DFT results

* PuZn2 [Fd-3m]: r2SCAN meta-GGA magnetic moment 0.00 μB per formula unit